Calculated properties

Ga3Zn3Mo (R-3m, No. 166); r2SCAN; mean atomic volume 15.9 A^3/atom
Ti3Co2Ni (P4/mmm); r2SCAN; ħω_p 3.80 eV; Fermi velocity v_F (rms) 2.78 ×10⁵ m/s; bulk resistivity × electron mean free path 10.3 ×10⁻¹⁶ Ω m²; lowest free-carrier plasma energy 1.87 eV; maximum plasma frequency 4.46 eV; resistivity × MFP along the best axis 7.56 ×10⁻¹⁶ Ω m²